Computed values

Within r2SCAN+rVV10, NbTi3C4 (Cmmm) is found to have a net magnetic moment of 0.00 μB per formula unit. Within r²SCAN, Be2RuSi (Fm-3m) is found to have a total magnetic moment of 0.00 μB/formula unit.